Simulation summary

copper zinc silicon sulfide in #7 by r2SCAN → strongest Raman line 385 cm-1, strongest Raman line percent of area 26, strongest Raman line efficiency 1000 ×10⁻⁹ per cm per sr, total Raman efficiency 3900 ×10⁻⁹ per cm per sr, mean electronic permittivity 6.74
cadmium hydroxychloride in #186 by r2SCAN+rVV10 and r2SCAN → strongest Raman line 3704 cm-1, strongest Raman line percent of area 39, strongest Raman line efficiency 130 ×10⁻⁹ per cm per sr, total Raman efficiency 340 ×10⁻⁹ per cm per sr, mean electronic permittivity 3.40